Within r2SCAN meta-GGA, Mg2As2O7·2H2O (P21/c) is found to have a C44 of 39.7 GPa, a C55 of 31.7 GPa, a C66 of 33.4 GPa, a C15 of -5.9 GPa, a C25 of -4.3 GPa and a C35 of -1.4 GPa. Within r2SCAN meta-GGA, Chevrel phase InMo₆Se₈ is found to have a C11 of 55.9 GPa, a C12 of 32.2 GPa, a C13 of 19.6 GPa, a C33 of 86.8 GPa, a C44 of 22.2 GPa and a C14 of 8.5 GPa. La₂PdTe (Cmcm) was studied in r2SCAN+rVV10, where its C11 equals 90.5 GPa, its C12 equals 43.4 GPa, its C13 equals 56.0 GPa, its C22 equals 102 GPa, its C23 equals 46.1 GPa and its C33 equals 87.8 GPa. C₁₄H₁₄CoN₂O₈ (P-1) was studied in r2SCAN+rVV10, where its C44 equals 14.1 GPa, its C55 equals 13.0 GPa, its C66 equals 11.7 GPa, its C14 equals -4.6 GPa, its C15 equals 8.0 GPa and its C16 equals -10.8 GPa. CaSc₂S₄ (Cmcm) was studied in r2SCAN meta-GGA, where its C44 equals 35.6 GPa, its C55 equals 36.0 GPa and its C66 equals 56.9 GPa. Within r2SCAN meta-GGA, Cr3NiAs4 (P2/m) is found to have a C44 of 49.6 GPa, a C55 of 86.7 GPa, a C66 of 91.5 GPa, a C15 of 2.1 GPa, a C25 of 1.1 GPa and a C35 of 1.8 GPa. MgIn₂VO₆ (P1) was studied in r2SCAN+U, where its C44 equals 74.1 GPa, its C55 equals 65.4 GPa, its C66 equals 87.1 GPa, its C14 equals -6.0 GPa, its C15 equals 8.6 GPa and its C16 equals 5.6 GPa. Within r2SCAN meta-GGA, CeMg₂Ni₉ (R-3m) is found to have a C11 of 239 GPa, a C12 of 110 GPa, a C13 of 89.8 GPa, a C33 of 278 GPa, a C44 of 66.6 GPa and a C14 of 9.8 GPa. Within r2SCAN meta-GGA, Nb6W (R-3) is found to have a C11 of 232 GPa, a C12 of 165 GPa, a C13 of 180 GPa, a C33 of 205 GPa, a C44 of 45.8 GPa and a C14 of -11.1 GPa. Ba₃Ir(CN)₃ (P6₃/m) was studied in r2SCAN meta-GGA, where its C11 equals 92.2 GPa, its C12 equals 54.5 GPa, its C13 equals 22.0 GPa, its C33 equals 116 GPa and its C44 equals 16.0 GPa. Within r2SCAN meta-GGA, CaLa₂HfP₄ (P2/m) is found to have a C44 of 63.3 GPa, a C55 of 62.8 GPa, a C66 of 53.4 GPa, a C15 of -18.9 GPa, a C25 of 18.4 GPa and a C35 of -3.0 GPa. Au₂SnGe (R-3m) was studied in r2SCAN meta-GGA, where its C11 equals 112 GPa, its C12 equals 72.6 GPa, its C13 equals 87.0 GPa, its C33 equals 86.6 GPa, its C44 equals 28.9 GPa and its C14 equals 23.9 GPa. Ba₂HfSe₄ (P2₁/m) was studied in r2SCAN+rVV10, where its C11 equals 50.0 GPa, its C12 equals 14.5 GPa, its C13 equals 28.4 GPa, its C22 equals 47.3 GPa, its C23 equals 15.8 GPa and its C33 equals 65.0 GPa. V₄InC₂As (P-6m2) was studied in r2SCAN meta-GGA, where its C11 equals 284 GPa, its C12 equals 61.4 GPa, its C13 equals 112 GPa, its C33 equals 313 GPa and its C44 equals 133 GPa. Within r2SCAN meta-GGA, Pt₃Ag₂Au (P-3m1) is found to have a C11 of 316 GPa, a C12 of 144 GPa, a C13 of 134 GPa, a C33 of 267 GPa, a C44 of 31.2 GPa and a C14 of 12.4 GPa. Ba₂SiO₄ (Pnma) was studied in r2SCAN meta-GGA, where its C11 equals 67.6 GPa, its C12 equals 55.9 GPa, its C13 equals 54.4 GPa, its C22 equals 101 GPa, its C23 equals 56.1 GPa and its C33 equals 97.5 GPa. Within r2SCAN meta-GGA, Hf₃VRu₄ (P4/mmm) is found to have a C11 of 394 GPa, a C12 of 120 GPa, a C13 of 127 GPa, a C33 of 400 GPa, a C44 of 87.5 GPa and a C66 of 83.5 GPa. Within r2SCAN meta-GGA, Ag₂NiMn₂S₆ (C2/m) is found to have a C44 of 1.1 GPa, a C55 of 7.1 GPa, a C66 of 37.0 GPa, a C15 of -6.4 GPa, a C25 of -3.2 GPa and a C35 of -25.1 GPa. PdSe₂ (P2₁/c) was studied in r2SCAN+rVV10, where its C44 equals 49.1 GPa, its C55 equals 21.2 GPa, its C66 equals 10.4 GPa, its C15 equals -4.8 GPa, its C25 equals 6.6 GPa and its C35 equals -44.3 GPa. Within r2SCAN meta-GGA, SrCa2Mg9 (R-3m) is found to have a C11 of 60.5 GPa, a C12 of 18.6 GPa, a C13 of 15.0 GPa, a C33 of 67.6 GPa, a C44 of 22.1 GPa and a C14 of 3.9 GPa. Within r2SCAN meta-GGA, CdSnO3 (Pnma) is found to have a C11 of 314 GPa, a C12 of 123 GPa, a C13 of 145 GPa, a C22 of 291 GPa, a C23 of 119 GPa and a C33 of 299 GPa.